Calculated properties

[DFT-r2SCAN] SiO2 in C2/c: effective mass of electrons = 0.62 mₑ [experiment: SiO2 (amorphous): electron mass 0.5 m_e (film, tunnelling effective mass, thermally grown thin oxide, Fowler-Nordheim tunnelling)]
[TASK] BaAgAuSiTe3Se in P1: effective mass of electrons = 0.44 mₑ
[r2SCAN+rVV10] C8H5BrN4 in P21/c: effective mass of electrons = 6.80 mₑ
[DFT-r2SCAN] ordered Mg0.25Zn0.75Te0.25Se0.75 in Cm: effective mass of electrons = 0.15 mₑ
[DFT (LDA)] MgHg2Te3 in Cmc2_1: effective mass of electrons = 0.03 mₑ
[r2SCAN+rVV10] C12H8N2O9P2VZn2 in P-1: effective mass of electrons = 6.70 mₑ
[v2-sregTM] CdSc2O4 in Fd-3m: effective mass of electrons = 0.37 mₑ
[r2SCAN+rVV10] Y2OCl3 in C2/m: effective mass of electrons = 2.90 mₑ
[DFT-r2SCAN] Cs2NaAu3F12 in R-3: effective mass of electrons = 31.00 mₑ
[DFT-r2SCAN] K2HgCl4 in C2/m: effective mass of electrons = 0.51 mₑ
[DFT-r2SCAN] MgSeO4 in I-4: effective mass of electrons = 0.68 mₑ
[DFT-r2SCAN] ordered Cs0.5K0.5MgAs in P4mm: effective mass of electrons = 0.18 mₑ
[DFT-r2SCAN] BaNbVO6 in P3: effective mass of electrons = 13.00 mₑ
[DFT-PBEsol] 15R-SiC in R3m, -0.8% uniaxial strain along [1-100]: effective mass of electrons = 0.34 mₑ [experiment: unstrained SiC (15R, R3m): electron mass 1 m_e]
[WC] SrCa2NSb in P4/mmm (remark: doubtful: the gap is so narrow that the bands may be inverted): effective mass of electrons = 0.13 mₑ
[DFT-r2SCAN] Sr4As2ClBr in P-1: effective mass of electrons = 0.40 mₑ